Computed values

r2SCAN predicts that CdHg4SSe4 (Imm2) has a volume of the conventional unit cell of 573.7 Å³ and a number of atoms in the cell of 20.

PBE+D3(BJ) predicts that AlAs2I2Nb (P2/m) has a volume of the conventional unit cell of 150.8 Å³ and a number of formula units Z of 1.

PET-OMAD-S (machine-learned potential) gives Ag3ClSe3Te (R3m) a cell volume V (hexagonal axes, 24 atoms) of 648.5 Å³.

r2SCAN gives LaPdSi (P2_1/c) a volume of the conventional unit cell of 520.6 Å³ and a number of formula units Z of 8.